KSrRhH6 in F-43m, no. 216, +3% biaxial (110) strain at constant perpendicular cell length by HSE06 → computed energy gap 4.33 eV
Rb2CuVS4 in Fddd, no. 70 by r²SCAN+rVV10 → RMS atomic displacement (V, a axis, 298 K) 0.088 Å, RMS atomic displacement (V, b axis, 298 K) 0.113 Å, u_rms of V along c at 298 K 0.118 Å, RMS atomic displacement (S, a axis, 298 K) 0.112 Å, RMS atomic displacement (S, b axis, 298 K) 0.140 Å, u_rms of S along c at 298 K 0.141 Å
La6AgAu in I4/mmm, no. 139 by r²SCAN → rigidity modulus 20.2 GPa, Young modulus 51.4 GPa, Poisson ratio 0.28, mass per unit volume 7.19 g/cm3, bulk modulus B 38.1 GPa, universal anisotropy index (5G_V/GR + KV/KR − 6) 0.48
ordered Zn0.6Hg0.4S0.8Te0.2 in Imm2, no. 44, biaxially strained by -0.8% in the (001) plane by HSE06 → computed smallest valence-to-conduction band gap at the same k-point 0.818 eV
NaPaOSe2 in Cmcm by r²SCAN → computed energy gap 1.17 eV
Ag2CdSnS4 in Pm, no. 6, (001) surface plane by r²SCAN+rVV10 → surface energy 0.39 J m⁻²
NdCuS2 in P21/c, interstitial H, in the growth that favours it most by r²SCAN with HSE06 band edges → defect formation energy of the +1 charge state for EF at the valence band edge 0.67 eV, defect formation energy of the 0 charge state for EF at the valence band edge 1.94 eV, defect formation energy of the -1 charge state for EF at the valence band edge 2.98 eV
Ca4Ir0.25Pd0.75O6 in R-3c, no. 167, random alloy by r²SCAN → mixing energy 0.4 meV atom⁻¹, symmetric Margules parameter W 0.023 eV per shared site, net spin magnetic moment per atom 0.02 μB per atom, mass per unit volume 4.58 g/cm3, excess volume relative to Vegard's law 0.0 %